Simulation summary

formula	space group	functional	total spin moment [μB per formula unit]
cubic Rb2SnVI6	Fm-3m, #225	r2SCAN+U+rVV10	0.00
orthorhombic Zr2AlGe	Amm2, #38	DFT (r2SCAN)	0.00
orthorhombic Na2NiSbF7	Imma, #74	PBE+U	0.00
orthorhombic Ca3Pt3Ga	Cmcm, #63	DFT (r2SCAN)	0.00